Within r2SCAN, of the electrons alone, at long wavelengths, Ge1 Lu1 Na1 O4 (No. 62) is found to have an optical index n of 1.768 and a birefringence δ of 0.042.

K2 O7 W2 (No. 14) was studied in r2SCAN, of the electrons alone, at long wavelengths, where its optical index n equals 1.949 and its birefringence δ equals 0.262.

Bi3 F6 O3 Sc1 (No. 148) was studied in r2SCAN, of the electrons alone, at long wavelengths, where its optical index n equals 1.862 and its birefringence δ equals 0.042.

Within r2SCAN, of the electrons alone, at long wavelengths, Hf3 O8 Si1 (No. 8) is found to have an optical index n of 2.085 and a birefringence δ of 0.057.

Within r2SCAN, of the electrons alone, at long wavelengths, low-pressure Mg₃BN₃ is found to have an optical index n of 1.958 and a birefringence δ of 0.221.

Within r2SCAN, of the electrons alone, at long wavelengths, K2 N4 O3 (No. 38) is found to have an optical index n of 1.517 and a birefringence δ of 0.302.

Cs1 Lu1 O2 (No. 194) was studied in r2SCAN, of the electrons alone, at long wavelengths, where its optical index n equals 1.984 and its birefringence δ equals 0.049.

When CaZrO3 (Pnma) is measured, the refractive index is 2.06 (orthorhombic perovskite, at 589 nm, greatest principal value). Within HSE06, of the electrons alone, at long wavelengths, orthorhombic CaZrO₃ is found to have an optical index n of 2.001 and a birefringence δ of 0.016.

As measured, Be2 O4 Si1 (R-3) has a refractive index of 1.654 (phenacite, at 589 nm, single listed index) and a size of the birefringence of 0.016 (phenakite, single crystal, at 589 nm). Within r2SCAN, of the electrons alone, at long wavelengths, Be2 O4 Si1 (No. 148) is found to have an optical index n of 1.656 and a birefringence δ of 0.014.

Br6 Cs2 Cu1 Sc1 (No. 225) was studied in r2SCAN, of the electrons alone, where its optical index n equals 2.029 and its birefringence δ equals 0.000.

Al1 F6 Lu1 (No. 14) was studied in r2SCAN, of the electrons alone, at long wavelengths, where its optical index n equals 1.402 and its birefringence δ equals 0.001.

Within PBE perturbation theory, chabazite-type SiO₂ with 10 sulfur bridges is found to have a real part of the refractive index of 1.616.

Within r2SCAN, of the electrons alone, at long wavelengths, Li1 Nd1 O6 Ti2 (No. 57) is found to have an optical index n of 2.331 and a birefringence δ of 0.074.

Within r2SCAN, of the electrons alone, at long wavelengths, PbUO4 (R-3m) is found to have an optical index n of 2.675 and a birefringence δ of 0.020.

Cs1 Ge1 Lu1 O4 (No. 33) was studied in r2SCAN, of the electrons alone, at long wavelengths, where its optical index n equals 1.651 and its birefringence δ equals 0.016.

Measurements on NaNO3 (R-3c) find a refractive index of 1.5 (nitratine, at 589 nm, mean refractive index) and a size of the birefringence of 0.251 (soda-niter, single crystal, at 589 nm). Within r2SCAN, of the electrons alone, at long wavelengths, nitratine (NaNO₃) is found to have an optical index n of 1.486 and a birefringence δ of 0.219.

Within r2SCAN, of the electrons alone, at long wavelengths, Ca₃Sc₂Ge₃O₁₂ garnet is found to have an optical index n of 1.881 and a birefringence δ of 0.000.

Within r2SCAN, of the electrons alone, at long wavelengths, Au2 Lu1 O4 Sc1 (No. 10) is found to have an optical index n of 2.452 and a birefringence δ of 0.204.

RbTaF6 (R-3) was studied in r2SCAN, of the electrons alone, at long wavelengths, where its optical index n equals 1.458 and its birefringence δ equals 0.017.

Ag1 Al1 Na2 P2 (No. 72) was studied in r2SCAN, of the electrons alone, where its optical index n equals 2.751.

K2Ti2O5 (C2/m) was studied in r2SCAN, of the electrons alone, at long wavelengths, where its optical index n equals 1.829 and its birefringence δ equals 0.114.

Within r2SCAN, of the electrons alone, at long wavelengths, InOBr (Pmmn) is found to have an optical index n of 1.922 and a birefringence δ of 0.202.

Within r2SCAN, of the electrons alone, at long wavelengths, Li2HF (P3m1) is found to have an optical index n of 1.529 and a birefringence δ of 0.033.

In experiments on S3 Sb2 (Pnma), the refractive index is 3.308 (at 1550 nm, crystalline state, ellipsometry). In experiments on S3 Sb2 (stibnite, Pnma), the size of the birefringence is 0.37 (single crystal, at 431 nm, difference of two measured principal indices). Within PBEsol, of the electrons alone, at long wavelengths, S3 Sb2 (No. 11) is found to have an optical index n of 3.741 and a birefringence δ of 0.702.

Br2 Li3 N3 (No. 12) was studied in r2SCAN, of the electrons alone, where its optical index n equals 1.740 and its birefringence δ equals 0.225.

LiMgVO4 (Imma) was studied in r2SCAN, of the electrons alone, where its optical index n equals 1.893 and its birefringence δ equals 0.044.

Nd1 O4 Ta1 (No. 14) was studied in PBEsol, of the electrons alone, at long wavelengths, where its optical index n equals 2.265 and its birefringence δ equals 0.054.

K2MgZrO4 (C2/m) was studied in r2SCAN, of the electrons alone, at long wavelengths, where its optical index n equals 1.838 and its birefringence δ equals 0.130.

Cl1 O2 Pb1 Y1 (No. 107) was studied in r2SCAN, of the electrons alone, at long wavelengths, where its optical index n equals 2.065 and its birefringence δ equals 0.100.

RbYSe2 (R-3m) was studied in r2SCAN, of the electrons alone, where its optical index n equals 2.220 and its birefringence δ equals 0.253.

Within r2SCAN, of the electrons alone, at long wavelengths, K2 O6 Ti1 U1 (No. 12) is found to have an optical index n of 2.219 and a birefringence δ of 0.148.

Li1 O6 Ta1 W1 (No. 113) was studied in r2SCAN, of the electrons alone, at long wavelengths, where its optical index n equals 2.146 and its birefringence δ equals 0.201.